| compound | functional | remark | S_vib at T = 300 K [k_B per atom] | zero-point energy [meV per atom] |
|---|---|---|---|---|
| amorphous (Al2O3)0.76(Ta2O5)0.24 | r2SCAN+rVV10 | a learned potential made the glass | 1.82 | 85.6 |
| amorphous C (3.079 g/cm3) | r2SCAN+rVV10 | a learned potential made the glass | 0.438 | 170 |
| amorphous Si0.79Mg0.21O1.392N0.265 | r2SCAN+rVV10 | a learned potential made the glass | 1.62 | 101 |
| amorphous Ge23Sb23Se54 | r2SCAN+rVV10 | a learned potential made the glass | 5.11 | 24.5 |